## Li$_{2}$PbGeS$_{4}$ in I-42m
r2SCAN results
remark: signs depend on the cell's orientation
d14 coefficient for second-harmonic generation: -17.7 pm/V

## Na$_{6}$Pb$_{3}$P$_{4}$S$_{16}$ in R3m
r2SCAN results
remark: signs depend on the cell's orientation
d22 coefficient for second-harmonic generation: -16.8 pm/V
d33 coefficient for second-harmonic generation: -12.6 pm/V
d31 coefficient for second-harmonic generation: -5.92 pm/V

## Zn$_{5}$In$_{2}$S$_{8}$ in I-4m2
r2SCAN results
remark: signs depend on the cell's orientation
d31 coefficient for second-harmonic generation: 15.1 pm/V